| Formula | Symmetry | Case | Theory | Remark | Result | expt. |
|---|---|---|---|---|---|---|
| LiNiUSe3 | P2_1/m, no. 11 | - | DFT (r2SCAN) | - | local magnetic moment on Ni -0.79 μ_B; local magnetic moment on U 2.03 μ_B | - |
| K2Cu9CdV6O26 | Pm, no. 6 | - | r2SCAN+U | - | shear modulus μ 21 GPa; Young's modulus (Y) 59 GPa | - |
| rock-salt HfC | Fm-3m | - | r2SCAN+D3 | - | B_0 250 GPa | bulk modulus 241 GPa (298 K) |
| BaAu(SeO3)2 | C2/c | - | hybrid DFT (HSE06) | - | theoretical band gap E_g 2.32 eV | - |
| AuSe2Br | Cm, no. 8 | - | r2SCAN+rVV10 | - | imaginary dielectric function ε_2 (interband only) at 3 eV 15; imaginary dielectric function ε_2 (interband only) at 5 eV 4.0 | - |
| TeSe2 | P-1, no. 2 | - | r2SCAN+rVV10 | - | shear modulus μ 14 GPa; Young's modulus (Y) 33 GPa | - |
| NiS2 | P2_1/c, no. 14 | - | r2SCAN+rVV10 | - | mass density 4.13 g/cc; energy of cohesion 4.04 eV per atom; D(E_F) 0.046 per eV per atom | NiS2 (vaesite, Pa-3): density 4.435 g/cm³ (298 K, X-ray cell volume) |
| Ba2Pd6ZnIn | R-3, no. 148 | - | DFT (r2SCAN) | - | bare conduction-electron plasma energy E_p 2.85 eV; lowest unscreened intraband plasma energy over electric-field directions 2.10 eV; plasmonic figure of merit −ε′/ε″ at 633 nm 0.13; solar absorptance α_s (opaque) 45 %; visible light transmittance of a 10 nm film 34 %; spectral width of the hyperbolic regime 0.00 eV | - |
| a-GeTeS (atomic ratio Ge:Te:S = 35:30:35) | - | - | r2SCAN+rVV10 | a learned potential made the glass; this method failed its lab check; its conductivities tend to be low | k_AF (T = 100 K) 0.134 W/(m K); k_AF (T = 150 K) 0.143 W/(m K); k_AF (T = 200 K) 0.148 W/(m K); k_AF (T = 250 K) 0.150 W/(m K); k_AF (T = 400 K) 0.153 W/(m K); k_AF (T = 500 K) 0.154 W/(m K) | - |
| amorphous SiO2/largely crystalline HfO2 with an oxide layer of 75% Ce and 25% Dy | - | - | DFT (r2SCAN) | a learned potential made the glass | ΔVt -0.391 V; change in thickness on adding the layer 2.899 Å; formation energy E_f per cation (crystalline oxide reference) 0.386 eV | - |
| Y3Se2 | R-3m, no. 166 | - | r2SCAN+rVV10 | - | mean atomic volume 26.2 Å3/atom | - |
| FeAl2Ge | Cmcm, no. 63 | - | DFT (r2SCAN) | - | mean atomic volume 13.9 Å3/atom | - |
| Sc2Pd9Ag | P4/mmm | - | DFT (r2SCAN) | - | bulk resistivity times mean free path along the axis where the product is largest 14.4 ×10⁻¹⁶ Ω m² | - |
| Zr2NiAs2 | P6_3/mmc, no. 194 | - | r2SCAN + spin-orbit coupling | The undoped crystal's own electrons and holes change the coefficient by 10 μV/K or more up to 10²¹ per cm³ at 300 K, up to 10²¹ at 600 K and up to 10²¹ at 900 K, and the second set's often at heavier doping and lower temperature too. Those values, of which some even have their sign reversed, hang on the overlap, and on giving electrons and holes the same relaxation time. r2SCAN can close a real gap. HSE06 gives these bands no gap | thermoelectric power of the undoped crystal at 300 K with density-of-states scattering 2 μV/K | - |
| ZnMn2F6 | P42/mnm | (100) surface, ending in 3 F over ZnMn2, from the bulk band edges | hybrid DFT (HSE06) | - | surface electron affinity 3.46 eV | - |
| HfZrN2O | I4mm | +1% uniaxial strain along [110] | DFT (r2SCAN) | - | theoretical band gap E_g 2.10 eV | - |